{"compound": "NbCoSi", "space_group": "R-3m", "method": "PBEsol", "volume of the unit cell (hexagonal axes, 18 atoms) [Å³]": 268.2}
{"compound": "Cr4AgCdSe8", "space_group": "F-43m", "method": "LDA", "unit cell volume [Å³]": 1150, "number of formula units Z": 4}